At the r2SCAN shifted to the HSE06 gap level, K5NbO5 (C2/c, No. 15) shows a long-wavelength index of refraction of 1.73, a high-frequency dielectric constant of 3.00, a refractive index at 589 nm of 1.76, a double refraction at long wavelengths of 0.036, an optical anisotropy Δn (589 nm) of 0.045 and an Abbe value of 31.
According to r2SCAN shifted to the HSE06 gap with spin–orbit coupling, ximengite (bismuth orthophosphate) has a long-wavelength index of refraction of 1.86, a high-frequency dielectric constant of 3.46, a refractive index at 589 nm of 1.90, a double refraction at long wavelengths of 0.058, an optical anisotropy Δn (589 nm) of 0.062 and an Abbe value of 30.
At the r2SCAN shifted to the HSE06 gap level, barium metatantalate (P-31m, No. 162) shows a long-wavelength index of refraction of 1.92, a high-frequency dielectric constant of 3.67, a refractive index at 589 nm of 1.95, a double refraction at long wavelengths of 0.061, an optical anisotropy Δn (589 nm) of 0.066 and an Abbe value of 40.
At the r2SCAN+rVV10 shifted to the HSE06 gap level, NpRb2SbTe4 (P2/m, No. 10) shows a long-wavelength index of refraction of 2.87, a high-frequency dielectric constant of 8.22, a refractive index at 589 nm of 3.49, a double refraction at long wavelengths of 0.333, an optical anisotropy Δn (589 nm) of 0.696 and a direct absorption onset at α = 1 μm⁻¹ of 2.01 eV.
According to r2SCAN shifted to the HSE06 gap with spin–orbit coupling, CsK3Cd2Pb2 (Pm) has a long-wavelength index of refraction of 3.64, a high-frequency dielectric constant of 13.3, a refractive index at 589 nm of 3.34, a double refraction at long wavelengths of 0.893, an optical anisotropy Δn (589 nm) of 1.473 and a direct absorption onset at α = 1 μm⁻¹ of 0.64 eV.
At the r2SCAN shifted to the HSE06 gap level, pyrochlore In2O7Pt2 shows a long-wavelength index of refraction of 2.46, a high-frequency dielectric constant of 6.04, a refractive index at 589 nm of 2.56, an Abbe value of 19, a direct absorption onset at α = 1 μm⁻¹ of 4.11 eV and a calculated onset–gap separation (E_onset − E_gap) of 0.28 eV.
At the r2SCAN shifted to the HSE06 gap level, F9Li2NpTl3 (P-3m1, No. 164) shows a long-wavelength index of refraction of 1.73, a high-frequency dielectric constant of 2.98, a refractive index at 589 nm of 1.75, a double refraction at long wavelengths of 0.021, an optical anisotropy Δn (589 nm) of 0.022 and an Abbe value of 46.
At the r2SCAN+rVV10 shifted to the HSE06 gap level, C15H10BrClO2S (P-1, No. 2) shows a long-wavelength index of refraction of 1.84, a high-frequency dielectric constant of 3.39, a refractive index at 589 nm of 1.90, a double refraction at long wavelengths of 0.192, an optical anisotropy Δn (589 nm) of 0.218 and an Abbe value of 20.
According to r2SCAN shifted to the HSE06 gap, Al4O15Sc2Sr6 (C2, No. 5) has a long-wavelength index of refraction of 1.79, a high-frequency dielectric constant of 3.22, a refractive index at 589 nm of 1.82, a double refraction at long wavelengths of 0.018, an optical anisotropy Δn (589 nm) of 0.018 and an Abbe value of 47.
At the r2SCAN+U+rVV10 shifted to the HSE06 gap level, Cl2IMnRb (P21/m, No. 11) shows a long-wavelength index of refraction of 1.74, a high-frequency dielectric constant of 3.02, a refractive index at 589 nm of 1.77, a double refraction at long wavelengths of 0.055, an optical anisotropy Δn (589 nm) of 0.063 and an Abbe value of 31.
According to r2SCAN shifted to the HSE06 gap, CuKNa2O2 (I4mm, No. 107) has a long-wavelength index of refraction of 1.74, a high-frequency dielectric constant of 3.01, a refractive index at 589 nm of 1.78, a double refraction at long wavelengths of 0.045, an optical anisotropy Δn (589 nm) of 0.047 and an Abbe value of 21.
At the r2SCAN+U shifted to the HSE06 gap level, Ca2O4V (I-42d, No. 122) shows a long-wavelength index of refraction of 1.82, a high-frequency dielectric constant of 3.30, a refractive index at 589 nm of 1.85, a double refraction at long wavelengths of 0.086, an optical anisotropy Δn (589 nm) of 0.090 and an Abbe value of 32.
According to r2SCAN+rVV10 shifted to the HSE06 gap, GdAgSe2 (I41md) has a long-wavelength index of refraction of 2.82, a high-frequency dielectric constant of 7.95, a refractive index at 589 nm of 3.17, a double refraction at long wavelengths of 0.136, an optical anisotropy Δn (589 nm) of 0.224 and a direct absorption onset at α = 1 μm⁻¹ of 1.86 eV.
At the r2SCAN shifted to the HSE06 gap level, Cu2GeS3 (Cmc21) shows a long-wavelength index of refraction of 2.96, a high-frequency dielectric constant of 8.73, a refractive index at 589 nm of 3.53, a double refraction at long wavelengths of 0.133, an optical anisotropy Δn (589 nm) of 0.217 and a direct absorption onset at α = 1 μm⁻¹ of 1.52 eV.
According to r2SCAN+rVV10 shifted to the HSE06 gap, F2O2Yb (C2/m, No. 12) has a long-wavelength index of refraction of 1.99, a high-frequency dielectric constant of 3.98, a refractive index at 589 nm of 2.47, a double refraction at long wavelengths of 0.971, an optical anisotropy Δn (589 nm) of 1.961 and a direct absorption onset at α = 1 μm⁻¹ of 2.56 eV.
According to r2SCAN+rVV10 shifted to the HSE06 gap, In2STe2 (I41md, No. 109) has a long-wavelength index of refraction of 2.46, a high-frequency dielectric constant of 6.05, a refractive index at 589 nm of 2.89, a double refraction at long wavelengths of 0.027, an optical anisotropy Δn (589 nm) of 0.297 and a direct absorption onset at α = 1 μm⁻¹ of 1.96 eV.
At the r2SCAN shifted to the HSE06 gap level, Cu2MgO4 (I41/amd, No. 141) shows a long-wavelength index of refraction of 2.23, a high-frequency dielectric constant of 4.96, a refractive index at 589 nm of 2.39, a double refraction at long wavelengths of 0.703, an optical anisotropy Δn (589 nm) of 0.814 and a direct absorption onset at α = 1 μm⁻¹ of 2.77 eV.
As measured, SrSiO3 (monoclinic) has a refractive index of 1.599 (at 589 nm, smaller of two listed indices). At the r2SCAN shifted to the HSE06 gap level, strontium metasilicate (Pm-3m, No. 221) shows a long-wavelength index of refraction of 1.87, a high-frequency dielectric constant of 3.50, a refractive index at 589 nm of 1.89, an Abbe value of 71, a direct absorption onset at α = 1 μm⁻¹ of 5.44 eV and a calculated onset–gap separation (E_onset − E_gap) of 0.71 eV.
According to r2SCAN+rVV10 shifted to the HSE06 gap, MgNpRb2S4 (P2/m, No. 10) has a long-wavelength index of refraction of 2.14, a high-frequency dielectric constant of 4.56, a refractive index at 589 nm of 2.23, a double refraction at long wavelengths of 0.140, an optical anisotropy Δn (589 nm) of 0.178 and an Abbe value of 15.
At the r2SCAN+rVV10 shifted to the HSE06 gap level, Cl8Cs5K3 (R-3m, No. 166) shows a long-wavelength index of refraction of 1.57, a high-frequency dielectric constant of 2.47, a refractive index at 589 nm of 1.59, a double refraction at long wavelengths of 0.001, an optical anisotropy Δn (589 nm) of 0.002 and an Abbe value of 49.
According to r2SCAN+rVV10 shifted to the HSE06 gap, Cl6KNaPd (P312, No. 149) has a long-wavelength index of refraction of 1.91, a high-frequency dielectric constant of 3.64, a refractive index at 589 nm of 2.04, a double refraction at long wavelengths of 0.015, an optical anisotropy Δn (589 nm) of 0.027 and an Abbe value of 7.2.
At the r2SCAN+U shifted to the HSE06 gap level, Ag4F6Ni (P4/mnc, No. 128) shows a long-wavelength index of refraction of 1.77, a high-frequency dielectric constant of 3.15, a refractive index at 589 nm of 1.81, a double refraction at long wavelengths of 0.028, an optical anisotropy Δn (589 nm) of 0.030 and a direct absorption onset at α = 1 μm⁻¹ of 3.48 eV.
At the r2SCAN+rVV10 shifted to the HSE06 gap level, Cl6NaTlZr (P-31c, No. 163) shows a long-wavelength index of refraction of 1.84, a high-frequency dielectric constant of 3.37, a refractive index at 589 nm of 1.89, a double refraction at long wavelengths of 0.009, an optical anisotropy Δn (589 nm) of 0.013 and an Abbe value of 20.
At the r2SCAN shifted to the HSE06 gap level, Ca6N3HCl2 (P-3m1) shows a long-wavelength index of refraction of 2.08, a high-frequency dielectric constant of 4.33, a refractive index at 589 nm of 2.18, a double refraction at long wavelengths of 0.031, an optical anisotropy Δn (589 nm) of 0.041 and an Abbe value of 14.
According to r2SCAN shifted to the HSE06 gap, ClF6Rb2 (I4/mmm, No. 139) has a long-wavelength index of refraction of 1.86, a high-frequency dielectric constant of 3.45, a refractive index at 589 nm of 2.54, a double refraction at long wavelengths of 0.480, an optical anisotropy Δn (589 nm) of 2.106 and a direct absorption onset at α = 1 μm⁻¹ of 2.06 eV.
According to r2SCAN+rVV10 shifted to the HSE06 gap, Au2CuRbS2 (C2/m, No. 12) has a long-wavelength index of refraction of 2.44, a high-frequency dielectric constant of 5.95, a refractive index at 589 nm of 2.68, a double refraction at long wavelengths of 0.346, an optical anisotropy Δn (589 nm) of 0.516 and a direct absorption onset at α = 1 μm⁻¹ of 2.59 eV.
As measured, AsS (realgar, P21/c) has a refractive index of 2.68 (at 589.6 nm) and a size of the birefringence of 0.166 (at 589 nm). At the r2SCAN+rVV10 shifted to the HSE06 gap level, AsS (C2/m) shows a long-wavelength index of refraction of 2.78, a high-frequency dielectric constant of 7.72, a refractive index at 589 nm of 3.08, a double refraction at long wavelengths of 0.406, an optical anisotropy Δn (589 nm) of 0.744 and a direct absorption onset at α = 1 μm⁻¹ of 1.69 eV.
According to r2SCAN+U shifted to the HSE06 gap, O7P2V (C2/c, No. 15) has a long-wavelength index of refraction of 1.70, a high-frequency dielectric constant of 2.91, a refractive index at 589 nm of 1.73, a double refraction at long wavelengths of 0.175, an optical anisotropy Δn (589 nm) of 0.188 and an Abbe value of 50.
According to r2SCAN shifted to the HSE06 gap, Ga4O8Si (C2/m, No. 12) has a long-wavelength index of refraction of 1.80, a high-frequency dielectric constant of 3.24, a refractive index at 589 nm of 1.82, a double refraction at long wavelengths of 0.044, an optical anisotropy Δn (589 nm) of 0.044 and an Abbe value of 54.
At the r2SCAN+rVV10 shifted to the HSE06 gap level, AsBaCdPSr (Cmc21, No. 36) shows a long-wavelength index of refraction of 2.95, a high-frequency dielectric constant of 8.70, a refractive index at 589 nm of 3.57, a double refraction at long wavelengths of 0.093, an optical anisotropy Δn (589 nm) of 0.365 and a direct absorption onset at α = 1 μm⁻¹ of 1.63 eV.
At the r2SCAN+rVV10 shifted to the HSE06 gap level, K3Te6UY2 (C2/m, No. 12) shows a long-wavelength index of refraction of 2.45, a high-frequency dielectric constant of 5.99, a refractive index at 589 nm of 2.39, a double refraction at long wavelengths of 0.214, an optical anisotropy Δn (589 nm) of 0.012 and a direct absorption onset at α = 1 μm⁻¹ of 1.41 eV.
At the r2SCAN+rVV10 shifted to the HSE06 gap level, Ag2CaSe4Si (I222, No. 23) shows a long-wavelength index of refraction of 2.64, a high-frequency dielectric constant of 6.97, a refractive index at 589 nm of 2.90, a double refraction at long wavelengths of 0.231, an optical anisotropy Δn (589 nm) of 0.346 and a direct absorption onset at α = 1 μm⁻¹ of 2.28 eV.